Mg2STe in #122
functional: HSE06
unit-cell volume: 441.2 Å³
number of atoms in the cell: 16
volume per atom: 27.57 Å³